DFT results

| Compound | Symmetry | System | Functional | Remark | Result | measured |
|---|---|---|---|---|---|---|
| Ti2MnFeRu4 | I4/mmm | - | DFT-r2SCAN | - | lowest zone-centre optic mode frequency (negative when imaginary) 137.8 cm-1 | - |
| Rb2NaInCl4 | P2/m | - | DFT-PBEsol | - | lowest zone-centre optic mode frequency (negative when imaginary) 32.72 cm-1; average ε∞ 3.018; long-wavelength index of refraction (isotropic average) 1.737 | - |
| RaCd2As2 | P-3m1 | - | DFT-PBEsol | - | lowest zone-centre optic mode frequency (negative when imaginary) 53.01 cm-1 | - |
| MgHf3N | Pm-3m | - | N12 | - | lowest zone-centre optic mode frequency (negative when imaginary) 147.8 cm-1 | - |
| L10 FePt | P4/mmm | - | DFT-HSE06 | - | lowest zone-centre optic mode frequency (negative when imaginary) 163.5 cm-1 | - |
| Pt5S3Se5Te2 | P3m1 | -1% biaxial strain in the (0001) plane | r²SCAN+D3(BJ) | - | lowest zone-centre optic mode frequency (negative when imaginary) 12.91 cm-1 | - |
| In6Al2N5As3 | Cm | - | DFT-PBEsol | - | lowest zone-centre optic mode frequency (negative when imaginary) 40.59 cm-1 | - |
| PbGe8Si3 | P3m1 | +2.25% shear strain between [1-100] and [11-20] | MACE-MPA-0 (machine-learned potential) | - | lowest zone-centre optic mode frequency (negative when imaginary) 33.06 cm-1 | - |
| Pd2CuSn2 | P-3m1 | on the lattice of Pd2AgSn2 | DFT-PBEsol | - | lowest zone-centre optic mode frequency (negative when imaginary) 67.51 cm-1 | - |
| Nb6Cu3Ag | Amm2 | -2.25% biaxial strain in the (010) plane, other dimensions held | PET-OMat-S (machine-learned potential) | - | lowest zone-centre optic mode frequency (negative when imaginary) 42.85 cm-1 | - |
| CdCo2P2 | I4/mmm | +0.75% biaxial strain in the (100) plane | DFT-HSE06 | - | lowest zone-centre optic mode frequency (negative when imaginary) 120.6 cm-1 | - |
| TiMoC | Pmn21 | - | PET-OMAD-S (machine-learned potential) | - | lowest zone-centre optic mode frequency (negative when imaginary) 151.2 cm-1 | - |
| Nb2O5 | C2/m | - | DFT-r2SCAN | - | lowest zone-centre optic mode frequency (negative when imaginary) 86.77 cm-1; average ε∞ 3.977; long-wavelength index of refraction (isotropic average) 1.994 | Nb2O5 (B, C2/c): refractive index = 2.64 (at 632.8 nm) |
| CaIn2S4 | R3m | - | PET-OMAD-S+D3(BJ) (machine-learned potential) | - | lowest zone-centre optic mode frequency (negative when imaginary) 26.74 cm-1 | - |
| CaSnPbTe3 | Imm2 | - | DFT-r2SCAN | - | lowest zone-centre optic mode frequency (negative when imaginary) -28.69 cm-1; average ε∞ 16.48; long-wavelength index of refraction (isotropic average) 4.060 | - |
| CdZn4S3Te2 | R3m | +1.5% biaxial strain in the (11-20) plane | DFT-r2SCAN | - | lowest zone-centre optic mode frequency (negative when imaginary) 29.29 cm-1 | - |
| SiO2 | P-3m1 | - | r²SCAN+D3(BJ) | - | lowest zone-centre optic mode frequency (negative when imaginary) 568.4 cm-1 | - |
| 3R-MoS2 | R3m | - | r²SCAN+D3(BJ) | - | lowest zone-centre optic mode frequency (negative when imaginary) 289.3 cm-1; mean κ_lat (T = 300 K) 67.61 W/(m·K); lattice thermal conductivity perpendicular to the c axis at room temperature 99.55 W/(m·K); mean κ_lat of the monoisotopic crystal at room temperature 80.51 W/(m·K) | MoS2 (P63/mmc): thermal conductivity = 52 W/(m K) (298 K, few-layer), thermal conductivity = 50 W/(m K) (in the basal plane, bulk) |
| IrSnSe | P21/c | - | SevenNet-0+D3(BJ) (machine-learned potential) | - | lowest zone-centre optic mode frequency (negative when imaginary) 48.46 cm-1 | - |
| Na3Sr3P2Sb | P-62m | - | DFT-PBEsol | - | lowest zone-centre optic mode frequency (negative when imaginary) 75.55 cm-1 | - |
| YIn2ScN4 | Pm | on the lattice of YIn2GaN4 | PET-OMAD-S (machine-learned potential) | - | lowest zone-centre optic mode frequency (negative when imaginary) 77.09 cm-1 | - |
| InGaAs2 | P3m1 | - | DFT-r2SCAN | - | lowest zone-centre optic mode frequency (negative when imaginary) 49.23 cm-1; mean κ_lat (T = 300 K) 17.83 W/(m·K); lattice thermal conductivity perpendicular to the c axis at room temperature 18.77 W/(m·K); lattice contribution to the c-axis thermal conductivity at room temperature 15.96 W/(m·K); mean κ_lat of the monoisotopic crystal at room temperature 17.96 W/(m·K) | In0.5Ga0.5As (alloy, F-43m): thermal conductivity = 5 W/(m K) (polycrystal, lattice part, minimum of the alloy series) |
| LaCuSn | P63mc | - | DFT-HSE06 | doubtful | lowest zone-centre optic mode frequency (negative when imaginary) 17.84 cm-1 | - |
| Tl2SCl4IBr | I4mm | on the lattice of Cs2SCl4IBr | DFT-r2SCAN | - | lowest zone-centre optic mode frequency (negative when imaginary) -25.28 cm-1 | - |
| CsCl-type KH | Pm-3m | -1.2% biaxial strain in the (001) plane | DFT-PBEsol | - | lowest zone-centre optic mode frequency (negative when imaginary) 447.3 cm-1; average ε∞ 3.260; long-wavelength index of refraction (isotropic average) 1.806; birefringence n∥ − n⊥ relative to the optic axis 0.004 | unstrained KH (Fm-3m): refractive index = 1.453 (at 589 nm, 298 K) |
| RhPtAl2 | Cmmm | on the lattice of RhNiAl2 | DFT-r2SCAN | - | lowest zone-centre optic mode frequency (negative when imaginary) 117.8 cm-1 | - |
| InAl3P3Sb | Pmm2 | - | DFT (LDA) | - | lowest zone-centre optic mode frequency (negative when imaginary) 61.78 cm-1 | - |
| CdHgZn2Se4 | P3m1 | at 4 GPa | DFT-r2SCAN | - | lowest zone-centre optic mode frequency (negative when imaginary) 10.79 cm-1 | - |
| Mg2SiO4 | Fd-3m | - | DFT-r2SCAN | - | lowest zone-centre optic mode frequency (negative when imaginary) 209.4 cm-1; average ε∞ 2.901; long-wavelength index of refraction (isotropic average) 1.703; birefringence n∥ − n⊥ relative to the optic axis 0.000 | Mg2SiO4 (forsterite, Pnma): size of the birefringence = 0.035 (at 589 nm); Mg2SiO4 (olivine): refractive index = 1.651 (at 589 nm, mean index) |
| MnAlTe | F-43m | - | DFT-PBEsol | not the ground state | lowest zone-centre optic mode frequency (negative when imaginary) 30.11 cm-1 | - |
| HfZrSe2Te2 | P-3m1 | - | rVV10 | - | lowest zone-centre optic mode frequency (negative when imaginary) 22.08 cm-1 | - |
| MnGaGe | P4/nmm | - | PET-OMat-S (machine-learned potential) | - | lowest zone-centre optic mode frequency (negative when imaginary) 86.46 cm-1 | - |